{"compound": "Sc8Li3Mg", "space_group": "#8", "method": "PBEsol", "unit cell volume (24 atoms) [Å³]": 532.3}
{"compound": "ScMoC2", "space_group": "#176", "method": "r2SCAN", "unit cell volume [Å³]": 623.8, "number of atoms in the cell": 56}
{"compound": "Ta5V4Mo", "space_group": "#8", "method": "PBEsol", "unit cell volume (20 atoms) [Å³]": 311.0, "volume per atom [Å³]": 15.55}
{"compound": "Zn3Al3Si2TaO14", "space_group": "#150", "method": "PBEsol", "unit cell volume [Å³]": 243.5, "number of atoms in the cell": 23}
{"compound": "Ba2HfTiRh2P4", "space_group": "#21", "method": "r²SCAN+SOC", "unit cell volume (20 atoms) [Å³]": 429.5, "volume per atom [Å³]": 21.48}
{"compound": "La3Rh2InGa2", "space_group": "#38", "method": "HSEsol", "unit cell volume (Z = 2) [Å³]": 374.4}
{"compound": "CsMgInAs2", "space_group": "#12", "method": "AM05", "unit cell volume (20 atoms) [Å³]": 655.0}
{"compound": "ZrFe6Si6", "space_group": "#191", "method": "PBE", "remark": "not the ground state", "unit cell volume (Z = 1) [Å³]": 161.8}